Computed values

compound	space group	system	theory	result
wurtzite InSb	P6_3mc	300 K	r2SCAN+rVV10	cubic forces at classical thermal displacements percent of harmonic 19; four phonon percent of heat carrying phonons scattering 27; tunnelling percent of conductivity 0.00
BaNd2CuO5	P4/mbm	at 600 K	DFT (r2SCAN)	cubic forces at classical thermal displacements percent of harmonic 21; four phonon percent of heat carrying phonons scattering 14; tunnelling percent of conductivity 26
Mg2SiO4	P-3m1	600 K	DFT (r2SCAN)	cubic forces at classical thermal displacements percent of harmonic 19; four phonon percent of heat carrying phonons scattering 13; tunnelling percent of conductivity 15
ilmenite-type MnSnO3	R-3	at 300 K	r2SCAN+U	cubic forces at classical thermal displacements percent of harmonic 15; four phonon percent of heat carrying phonons scattering 8; tunnelling percent of conductivity 4
InHf2(PO4)3	R-3c	300 K	DFT (r2SCAN)	cubic forces at classical thermal displacements percent of harmonic 13
InMoO4	C2/c	600 K	r2SCAN+U	cubic forces at classical thermal displacements percent of harmonic 20; four phonon percent of heat carrying phonons scattering 18; tunnelling percent of conductivity 25
RhSbS	P213	at 600 K	DFT (r2SCAN)	cubic forces at classical thermal displacements percent of harmonic 18; four phonon percent of heat carrying phonons scattering 5; tunnelling percent of conductivity 1
WSe2	P-6m2	300 K	r2SCAN+rVV10	cubic forces at classical thermal displacements percent of harmonic 13; four phonon percent of heat carrying phonons scattering 2; tunnelling percent of conductivity 0.00
RbDyS2	R-3m	600 K	r2SCAN+rVV10	cubic forces at classical thermal displacements percent of harmonic 28; four phonon percent of heat carrying phonons scattering 18; tunnelling percent of conductivity 5
weberite-type Sm3TaO7	C222_1	300 K	DFT (r2SCAN)	cubic forces at classical thermal displacements percent of harmonic 15; four phonon percent of heat carrying phonons scattering 15; tunnelling percent of conductivity 18
YbOBr	P4/nmm	300 K	r2SCAN+rVV10	cubic forces at classical thermal displacements percent of harmonic 15; four phonon percent of heat carrying phonons scattering 14; tunnelling percent of conductivity 2
CaNbSi2O7	C2	600 K	DFT (r2SCAN)	cubic forces at classical thermal displacements percent of harmonic 20; four phonon percent of heat carrying phonons scattering 22; tunnelling percent of conductivity 30
MoO3	Pc	at 300 K	DFT (r2SCAN)	cubic forces at classical thermal displacements percent of harmonic 14; four phonon percent of heat carrying phonons scattering 10; tunnelling percent of conductivity 10
Co4MnS8	C2/m	at 600 K	DFT (r2SCAN)	cubic forces at classical thermal displacements percent of harmonic 23; four phonon percent of heat carrying phonons scattering 8; tunnelling percent of conductivity 7
CuCoO3	R-3	at 600 K	r2SCAN+U	cubic forces at classical thermal displacements percent of harmonic 18; four phonon percent of heat carrying phonons scattering 5; tunnelling percent of conductivity 2
Mg3NiO4	Cmmm	600 K	r2SCAN+U	cubic forces at classical thermal displacements percent of harmonic 19; four phonon percent of heat carrying phonons scattering 14; tunnelling percent of conductivity 6
Sr3Ga3Ge2SbO14	P321	300 K	DFT (r2SCAN)	cubic forces at classical thermal displacements percent of harmonic 16; four phonon percent of heat carrying phonons scattering 17; tunnelling percent of conductivity 26
NdAlGe2O7	P2_1/c	300 K	DFT (r2SCAN)	cubic forces at classical thermal displacements percent of harmonic 14; four phonon percent of heat carrying phonons scattering 5; tunnelling percent of conductivity 8
Ca2Hf7O16	R-3	600 K	DFT (r2SCAN)	cubic forces at classical thermal displacements percent of harmonic 18; four phonon percent of heat carrying phonons scattering 9; tunnelling percent of conductivity 32
MgGa2Te4	P-42m	at 600 K	r2SCAN+rVV10	cubic forces at classical thermal displacements percent of harmonic 28; four phonon percent of heat carrying phonons scattering 19; tunnelling percent of conductivity 3
Sm3SbO3	C2/m	at 300 K	DFT (r2SCAN)	cubic forces at classical thermal displacements percent of harmonic 17; four phonon percent of heat carrying phonons scattering 8; tunnelling percent of conductivity 8
cubic BAs	-	600 K	DFT (r2SCAN)	cubic forces at classical thermal displacements percent of harmonic 15; four phonon percent of heat carrying phonons scattering 43; tunnelling percent of conductivity 0.00
Zn2GeSiN4	P2_1	300 K	DFT (r2SCAN)	cubic forces at classical thermal displacements percent of harmonic 13; four phonon percent of heat carrying phonons scattering 3; tunnelling percent of conductivity 0.00
CuCr4GeS8	F-43m	600 K	DFT (r2SCAN)	cubic forces at classical thermal displacements percent of harmonic 23; four phonon percent of heat carrying phonons scattering 9; tunnelling percent of conductivity 8